* Au₂RuTi (P4/mmm): DFT-PBEsol unit-cell volume 61.39 Å³, number of atoms in the cell 4
* LaRhAs (I41md): r2SCAN+rVV10 unit-cell volume (12 atoms) 261.2 Å³